r²SCAN+rVV10 predicts that a PtSSe/PtSe$_2$ van der Waals heterostructure has an E$_b$ of 14.93 meV/Å², an interface spacing of 3.441 Å and an interface dipole of -0.017 eV.
r²SCAN shifted to the HSE06 gap + spin-orbit coupling predicts that the bismuth gallium chloride BiGaCl$_4$ (space group C2/c) has a long-wavelength refractive index of 2.12, a high-frequency relative permittivity of 4.48, a n at 589 nm of 2.27, a long-wavelength refractive-index anisotropy of 0.143, a birefringence value (Δn) at λ = 589 nm of 0.218 and an Abbe no. of 7.0.
r²SCAN+rVV10 predicts that K$_3$ScSb$_2$S$_6$ (space group C2/m) has a hull distance of 36 meV per atom, a cohesive energy (E$_{coh}$) of 3.81 eV atom⁻¹, a crystallographic density D$_x$ of 3.36 g/cm³ and an energy of formation including the spin-orbit interaction of -1.223 eV atom⁻¹.
r²SCAN gives AgZn(SeO$_4$)$_2$ (space group C2/m) a net magnetization of 0.00 μB per atom.
r²SCAN gives NaY(PO$_4$)F (space group C2/m) (at T = 300 K) a 50% thermal conductivity accumulation frequency of 68 cm⁻¹ and a 90% thermal conductivity accumulation frequency of 290 cm⁻¹.
GGA-PBEsol gives W$_2$Ru$_2$CN (space group Imm2) a lowest q = 0 optical phonon frequency ν$_{opt}$ (minus sign if imaginary) of -67.19 cm⁻¹.
r²SCAN+rVV10 shifted to the HSE06 gap gives C$_{10}$H$_{10}$Cl$_{10}$Cu$_3$N$_2$ (space group P-1) a long-wavelength refractive index of 1.83, a high-frequency relative permittivity of 3.33, a n at 589 nm of 1.89, a long-wavelength refractive-index anisotropy of 0.391, a birefringence value (Δn) at λ = 589 nm of 0.472 and an Abbe no. of 15.
HSE gives MgAsSe3 (space group C2/m) a calculated E$_{gap}$ of 2.19 eV.
r²SCAN gives the Co-Sn compound Co$_5$Sn$_7$ (space group I4mm) a first-neighbor distance r(Co–Sn) of 2.50 Å.
r²SCAN predicts that the cerium copper germanide Ce$_3$Cu$_4$Ge$_4$ (space group Immm) has an occupation n_5d per Ce atom of 2.4, a Ce 5d-band center vs. E$_F$ (occupied states) of -2.61 eV, an occupation n_4f per Ce atom of 1.1, a Ce 4f-band center vs. E$_F$ (occupied states) of -0.38 eV, an occupation n_3d per Cu atom of 9.7 and a Cu 3d-band center vs. E$_F$ (occupied states) of -3.13 eV.
r²SCAN + spin-orbit coupling predicts that negative charge carriers (e⁻) in Ba(OH)$_2$·H$_2$O (space group Pmc2$_1$) has a maximum power factor per unit relaxation time (PF/τ) at 300 K of 3.0 ×10¹⁰ W/(m K² s), a maximum power factor per unit relaxation time (PF/τ) at 600 K of 8.1 ×10¹⁰ W/(m K² s) and a maximum power factor per unit relaxation time (PF/τ) at 900 K of 14 ×10¹⁰ W/(m K² s).
GGA-PBEsol gives Au4In4BiSb (space group P-3m1) (2 + 2 superlattice) a formation energy of -0.11 eV atom⁻¹.
r²SCAN+rVV10 gives the Ba-Cu-Ga compound Ba$_2$Cu$_2$Ga (space group R-3m) a net magnetization of 0.08 μB per atom.
r²SCAN predicts that ZrGe2O6 (space group P-31m) has a root-mean-square displacement of Zr along one axis at 0 K of 0.033 Å, a root-mean-square displacement of Ge along one axis at 0 K of 0.032 Å and a root-mean-square displacement of O along one axis at 0 K of 0.050 Å.
r²SCAN+U+rVV10 gives C2H6FeO6 (space group P21/c) a calculated minimum direct energy gap of 2.91 eV.
RPBE gives iron gallium telluride (space group P6$_3$/mmc) (compare: mixture) a volume calculated with the RPBE functional of 25.69 A^3/atom, a formation energy computed using the RPBE functional of -0.143 eV atom⁻¹ and a largest magnetic moment on any atom in GGA-RPBE of 2.47 μ_B.
HSE predicts that tetragonal hafnium(IV) oxide (+4.5% uniaxial deformation along [001]) has a lattice constant a of 3.543 Å, a cell parameter along the c axis of 5.383 Å, a crystallographic density D$_x$ of 10.35 g/cm³, an average nearest-neighbor distance of 2.035 Å, a distance from oxygen to the closest atom in its first coordination shell of 2.035 Å and a first-shell O bond distance (max.) of 2.035 Å. As measured, unstrained HfO2 (tetragonal, P42/nmc) has a density of 10 g/cm³ (high-temperature form).
HSE predicts that Na2HgCdBr6 (space group R3) has a calculated minimum direct energy gap of 2.44 eV, a calculated energy gap including spin-orbit interaction of 2.38 eV and a calculated minimum direct band gap with spin-orbit coupling of 2.39 eV.
r²SCAN + spin-orbit coupling predicts that Cd5Te4S (space group R3m) (remark: The undoped crystal's own electrons and holes change the coefficient by 10 μV/K or more up to 10¹⁸ per cm³ at 600 K and up to 10¹⁹ at 900 K, and the second set's often at heavier doping and lower temperature too. Those values hang on the gap, and on giving electrons and holes the same relaxation time. r2SCAN usually makes a gap too narrow. HSE06 gives these bands a gap of 0.84 eV) has an undoped thermopower at 300 K with ∇T along a of -191 μV/K, an undoped thermopower at 600 K with ∇T along a of -138 μV/K, an undoped thermopower at 900 K with ∇T along a of -119 μV/K, a c-axis Seebeck coefficient α$_c$ (undoped, T = 300 K) of -917 μV/K, a c-axis Seebeck coefficient α$_c$ (undoped, T = 600 K) of -510 μV/K and a c-axis Seebeck coefficient α$_c$ (undoped, T = 900 K) of -356 μV/K.
r²SCAN gives the (001) surface of Nb$_{24}$As$_{17}$S$_{10}$ (space group Cm) an E$_{surf}$ of 1.16 J m⁻².
r²SCAN predicts that the lanthanum cobalt copper germanide La$_2$CoCu$_3$Ge$_4$ (space group P-4m2) has a d ln μ/d ln V of the magnetic moment μ of 0.81 and a bulk modulus of 100 GPa.
PBEsol+D3(BJ) gives the lithium gold oxide LiAuO$_2$ (space group Cmcm) (remark: doubtful) a harmonic mean of the directional hole effective masses of 1.689 m_0.
MACE-MPA-0 (machine-learned potential) gives the yttrium germanide YGe$_3$ (space group Cmcm) (+0.8% (010) biaxial strain) a lowest q = 0 optical phonon frequency ν$_{opt}$ (minus sign if imaginary) of -30.20 cm⁻¹.
r²SCAN predicts that tantalum dioxide fluoride (space group Cc) has an electron effective mass m$_e$* along the c direction of 0.42 m_0, an electron effective mass along b of 0.69 m_0 and a conduction-band effective mass along the bc-plane normal of 23 m_0.
PET-OMat-S (machine-learned potential) gives the Mn-Fe-Sn compound MnFe$_3$Sn$_4$ (space group R3) a formation energy of 0.21 eV atom⁻¹.
r²SCAN predicts that CaGeO3 wollastonite (space group P-1) has a Frohlich parameter (hole) of 9.4 and a Frohlich parameter (electron) of 2.1.
r²SCAN predicts that the calcium hafnium zirconium nitride CaHf$_3$Zr$_2$N$_6$ (space group C2/m) has a T$_{vis}$ of a 10 nm film of 64 %, a hyperbolic bandwidth of 0.20 eV and an average imaginary part of the interband relative permittivity (800–2500 nm) of 40.
r²SCAN gives the (100) surface of Sc-Zr-Ru compound ScZr$_2$Ru$_3$ (space group P4/mmm) (ScZr$_2$ termination above 3 Ru) an electron work function of 3.79 eV.
GW (G₀W₀@r²SCAN) predicts that Bi$_4$As$_2$S$_3$ (space group P-3m1) has a calculated minimum direct energy gap of 1.06 eV, a Z(VBM) of 0.75 and a quasiparticle weight at the conduction band minimum of 0.78.
r²SCAN gives the strontium manganese nickel germanide Sr$_2$MnNi$_3$Ge$_4$ (space group P-4m2) an average Sr Bader charge of 1.36 e, an average Mn Bader charge of 0.51 e, an average Ni Bader charge of -0.40 e and an average Ge Bader charge of -0.51 e.
r²SCAN+rVV10 with HSE06 band edges predicts that a MoS$_2$/Mo$_{0.75}$W$_{0.25}$Se$_2$ van der Waals heterostructure has a ΔE$_c$ (MoS$_2$ relative to Mo$_{0.75}$W$_{0.25}$Se$_2$) of -0.408 eV.
r²SCAN predicts that Ti6AlSn (space group P-6m2) has a mean atomic volume of 17.2 A^3/atom.